HSE06+SOC predicts that p-type carriers in cubic In2O3 (remark: The holes are so heavy that they may hop rather than move in bands, which the calculation assumes) has a thermoelectric power (TEP) at 600 K with doping of 1e+18 per cubic centimetre of 858 μV/K, a thermoelectric power (TEP) at 600 K with doping of 1e+19 per cubic centimetre of 660 μV/K, a thermoelectric power (TEP) at 600 K with doping of 1e+20 per cubic centimetre of 461 μV/K and a thermoelectric power (TEP) at 600 K with doping of 1e+21 per cubic centimetre of 263 μV/K.

HSE gives a vacant oxygen site in a-Sr–Ti–O (20 at.% Sr, 20 at.% Ti and 60 at.% O) (averaged over sites, E_F = E_VBM, relative to O2 molecules) (remark: this method failed its lab check; a learned potential made the glass) a formation energy E^f[X^q] at q = +2 of -2.55 eV and a formation energy E^f[X^q] at q = +1 of 1.15 eV.